First-principles data

When AsCoFe2 in F-43m is calculated with DFT-r2SCAN, the total magnetic moment per formula unit is 6.03 μB.
We ran r2SCAN+rVV10 on cubic K2TeBr6 in Fm-3m and found that its total magnetic moment per formula unit is 0.00 μB.
When Ag3HfO5Rh in Pc is calculated with r2SCAN+rVV10, the total magnetic moment per formula unit is 0.00 μB.
When rhombohedral Br3Cr is calculated with revPBE+D3 (remark: D3 may have made this false), the total magnetic moment per formula unit is 3.0 μB.
When perovskite InLaO3 is calculated with SCAN, the total magnetic moment per formula unit is 0.00 μB.
When YSc2Mg12Si in P21/m is calculated with DFT-r2SCAN, the total magnetic moment per formula unit is 0.00 μB.
When Na2CuFeF6 in Fm-3m is calculated with r2SCAN+U, the total magnetic moment per formula unit is 0.00 μB.
We ran DFT-r2SCAN on PSi21Tc13Zn in P-1 and found that its total magnetic moment per formula unit is 0.00 μB.